Simulation summary

InGaP₂(001) covered by dysprosium / r²SCAN with HSE06 band edges (remark: this method failed a lab check: a barrier's change between two contacts on one III–V crystal; this method failed a lab check: a barrier's change between two nitrides or other such compounds on Si or Ge; 4f levels left out) / n-SBH: 0.50 eV / p-SBH: 1.24 eV
ruthenium(0001)/hafnium oxide (210) (polar orthorhombic hafnia structure) interface / r²SCAN+rVV10 with HSE06 band edges / n-SBH: 2.67 eV
AlGaN₂(0001) covered by MoNi₃ / r²SCAN with HSE06 band edges (remark: this method failed its lab check) / n-SBH: 1.91 eV / p-SBH: 2.27 eV
P2₁3 PdGa(111) contact on P6₃mc indium nitride (101̄0) / r²SCAN+rVV10 with HSE06 band edges (remark: this method failed a lab check: a barrier's change between two metals on one substrate) / n-SBH: -0.47 eV / p-SBH: 1.16 eV
Nb3Pb on 6H-SiC(0001) / r²SCAN with HSE06 band edges (remark: this method failed its lab check) / n-SBH: 0.59 eV / p-SBH: 2.32 eV
6H-SiC(0001) covered by titanium silicon carbide / r²SCAN with HSE06 band edges (remark: this method failed its lab check) / n-SBH: 0.93 eV / p-SBH: 1.98 eV [experiment: Ti3SiC2 on SiC (4H): Schottky barrier for holes = 0.46 eV (1e+20 carriers per cm³, annealed ohmic contact, Al-implanted p-type (Al concentration given), thermionic field emission fit, contact resistivity vs temperature)]
gallium nitride (101̄0) covered by Cr₃Ga / r²SCAN with HSE06 band edges (remark: this method failed its lab check) / n-SBH: 0.63 eV / p-SBH: 2.52 eV
Fm-3m Pt(100) on R-3m NaRhO2(10-14) / r²SCAN+rVV10 with HSE06 band edges (remark: this method failed a lab check: a barrier's change between two metals on one substrate) / n-SBH: 2.08 eV / p-SBH: 1.16 eV